Computed values

- Cr8O21 (P-1, no. 2): r2SCAN+U C44 8.8 GPa, C55 13.4 GPa, C66 21.9 GPa, C14 -4.5 GPa, C15 -3.8 GPa, C16 10.3 GPa
- PrBe13 (Fm-3c, no. 226): r2SCAN C11 279 GPa, C12 25.7 GPa, C44 125 GPa
- TiGeSe6 (C2/m, no. 12): r2SCAN+rVV10 C44 26.7 GPa, C55 10.2 GPa, C66 12.0 GPa, C15 1.7 GPa, C25 -2.2 GPa, C35 -6.2 GPa
- La3CuAl3 (C2/m, no. 12): r2SCAN C11 99.5 GPa, C12 28.8 GPa, C13 34.1 GPa, C22 88.3 GPa, C23 31.2 GPa, C33 84.7 GPa